Simulation summary

diamond-cubic Ge [Fd-3m] / MS2 / unit cell volume 182.7 Å³ / number of atoms in the cell 8
Al2GaIn2N5 [R3m, No. 160] / PBEsol / unit cell volume (hexagonal axes) 377.5 Å³ / number of formula units Z 3
Ag3Gd3GeSi2 [P-62m, No. 189] / r²SCAN / unit cell volume 186.3 Å³ / number of formula units Z 1
NbHfYO6 [P312, No. 149] / PBE / unit cell volume 120.7 Å³ / number of atoms in the cell 9